First-principles data

We ran r²SCAN with the coupling to phonons on tetragonal Li8Ag (space group I4/mmm) (spin-orbit: if heavy) and found that its electronic heat capacity coefficient calculated with r2SCAN, after any correction for spin-orbit interaction is 13.30 mJ/(mol K²).

We ran r²SCAN+rVV10 on monoclinic CrMo2Te2Se4 (space group Pc) and found that its volume per atom is 22.2 A^3/atom.